Compound  Symmetry  System  Functional  Result
N1 O1 P1  No. 24  +1.6% strain applied along the [100] axis  r²SCAN  lowest optical phonon at the zone centre (negative if imaginary) 223.4 cm⁻¹; mean electronic relative permittivity 3.021; long-wavelength refractive index (mean over directions) 1.738
niobium platinum silicide (NbPtSi)  No. 189  -  r²SCAN  field gradient Vzz (Nb) -6.16 ×10²¹ V/m²; field gradient's asymmetry (Nb) 0.32; quadrupole coupling size (Nb) 47.7 MHz; highest NQR line (Nb) 7.88 MHz
B18 C1 Sc1 Si4  No. 12  -  r²SCAN  rms displacement along one axis at 0 K (Sc) 0.054 Å; rms displacement along one axis at 0 K (Si) 0.043 Å; rms displacement along one axis at 0 K (B) 0.051 Å; rms displacement along one axis at 0 K (C) 0.047 Å
intermetallic MgZr2Pt2  No. 127  -  r²SCAN  interband ε2 (0.5 eV) 77; interband ε2 (0.75 eV) 63; interband ε2 (1 eV) 37; interband ε2 (1.25 eV) 29; interband ε2 (1.5 eV) 22; interband ε2 (2 eV) 19
intermetallic ScTaPt2Sn2  No. 31  -  r²SCAN  nearest neighbours (Ta–Pt) 2.58 Å; nearest neighbours (Pt–Sn) 2.68 Å; nearest neighbours (Sc–Pt) 2.75 Å
intermetallic Y2MnAl3  No. 194  -  r²SCAN  interband ε2 (0.5 eV) 53; interband ε2 (0.75 eV) 41; interband ε2 (1 eV) 34; interband ε2 (1.25 eV) 25; interband ε2 (1.5 eV) 24; interband ε2 (2 eV) 21
strontium lead manganese chloride (SrPbMn2Cl8)  No. 119  -  HSE  sizes of the largest moments within atomic spheres (Mn) 4.33 μB
MgZr2Ir2  Immm  -  r²SCAN  interband ε2 (3 eV) 16; interband ε2 (5 eV) 11